First-principles data

Within r2SCAN+rVV10, Bi3CmS6 (P21/m) is found to have a unit cell volume (20 atoms) of 507.0 Å³ and a volume per atom of 25.35 Å³.
Ir2HgGa (P4/mmm) was studied in r2SCAN, where its unit cell volume equals 62.35 Å³ and its number of atoms in the cell equals 4.
Within PBEsol, CoNiRu (P3m1) (remark: doubtful) is found to have a unit cell volume (3 atoms) of 34.76 Å³.
Within r2SCAN, HfMg2O8SnZn2 (C2/m) is found to have a unit cell volume (28 atoms) of 323.4 Å³.
Within r2SCAN, rhombohedral NiS is found to have a unit cell volume (hexagonal axes) of 244.4 Å³ and a number of atoms in the cell of 18.
BaCs2Mg2S4 (C2/m) was studied in PBEsol, where its unit cell volume equals 550.0 Å³ and its number of atoms in the cell equals 18.
Within PBEsol, In2Na3S6Sc (C2/m) is found to have a unit cell volume (24 atoms) of 490.9 Å³.
Al6Co (C2/m) was studied in MEAM (force field), where its unit cell volume equals 210.1 Å³, its number of formula units Z equals 2 and its volume per atom equals 15.01 Å³.
Ba2CaO6W (C2/m) was studied in r2SCAN, where its unit cell volume (Z = 2) equals 298.4 Å³.
GaN6Sc5 (P-62m) was studied in PBEsol, where its unit cell volume (Z = 1) equals 153.4 Å³ and its volume per atom equals 12.78 Å³.
Within r2SCAN+rVV10, Fe5Sc4Zr (P4/mmm) (remark: doubtful: the cell's symmetry or starting geometry may have kept it from a lower structure) is found to have a unit cell volume of 168.0 Å³ and a number of atoms in the cell of 10.
Within PBEsol, Au2GaLuS4 (I-4) is found to have a unit cell volume of 358.2 Å³ and a number of atoms in the cell of 16.
Within PBE, O4SnZr (Pc) is found to have a unit cell volume (Z = 2) of 146.2 Å³.
Fe14GaSi (P4/mmm) was studied in r2SCAN, where its unit cell volume (16 atoms) equals 191.5 Å³.
Within CHGNet 0.3.0 (machine-learned potential), As2CaZn2 (P-3m1) is found to have a unit cell volume (Z = 1) of 107.9 Å³.
CsLaTe2 (R3m) was studied in MACE-MPA-0 (machine-learned potential), where its unit cell volume (hexagonal axes) equals 534.8 Å³ and its number of atoms in the cell equals 12.
Within r2SCAN, GeLi4O4 (P-43m) is found to have a unit cell volume (9 atoms) of 81.27 Å³.
Within PBE, BiBrO2Sr (Cmcm) is found to have a unit cell volume of 442.0 Å³ and a number of atoms in the cell of 20.
Within r2SCAN, BK3O13Sb4 (P-1) is found to have a unit cell volume (Z = 2) of 602.7 Å³.
Within r2SCAN, Au2MoO6Pt (C2) is found to have a unit cell volume of 1217 Å³, a number of atoms in the cell of 80 and a volume per atom of 15.21 Å³.
anatase TiO2 (I41/amd) was studied in r2SCAN, where its unit cell volume equals 136.8 Å³ and its number of formula units Z equals 4.
Within r2SCAN, Cu47Ge6Pd (P1) is found to have a unit cell volume (Z = 1) of 645.3 Å³.
BiBr6CsSn (P312) was studied in HSE06, where its unit cell volume (9 atoms) equals 405.9 Å³ and its volume per atom equals 45.10 Å³.
Within EAM (force field), PtPd15 (P-6m2) is found to have a unit cell volume (Z = 1) of 236.9 Å³ and a volume per atom of 14.81 Å³.
Within SevenNet-l3i5 (machine-learned potential), CHfNZr (R3m) is found to have a unit cell volume (hexagonal axes) of 149.2 Å³ and a number of atoms in the cell of 12.
BiBrCa4Te2 (I4/mmm) was studied in r2SCAN, where its unit cell volume (16 atoms) equals 516.9 Å³.
Within PET-OMat-S (machine-learned potential), InSn2Te4 (I-42d) is found to have a unit cell volume (28 atoms) of 1005 Å³ and a volume per atom of 35.90 Å³.
Within HSE06, rock-salt MgS (Fm-3m) is found to have a unit cell volume of 140.2 Å³ and a number of atoms in the cell of 8.
Within r2SCAN, PTaTi (Pnma) is found to have a unit cell volume of 184.4 Å³ and a number of atoms in the cell of 12.
Within PET-MAD-S 1.6 (machine-learned potential), Sb4Se3TeTi4 (C2) is found to have a unit cell volume of 526.1 Å³ and a number of formula units Z of 2.
Within r2SCAN, Cu5In7La (Imm2) is found to have a unit cell volume of 497.6 Å³ and a number of atoms in the cell of 26.
AlCu3Ti (R3m) was studied in PBEsol, where its unit cell volume (hexagonal axes, Z = 3) equals 194.9 Å³.